Calculated properties

With DFT (r2SCAN), we obtain for Ag2MgSnS4 (I-4) an a-axis thermal pressure coefficient at 300 K of 1.0 MPa/K, a thermal pressure slope ∂P$_{th}$/∂T along b at 300 K of 1.0 MPa/K and a c-axis thermal pressure coefficient at 300 K of 0.83 MPa/K. With r²SCAN+rVV10, we obtain for ZrSiTe (P4/nmm) an a-axis thermal pressure coefficient at 300 K of 2.4 MPa/K, a thermal pressure slope ∂P$_{th}$/∂T along b at 300 K of 2.4 MPa/K and a c-axis thermal pressure coefficient at 300 K of 1.3 MPa/K.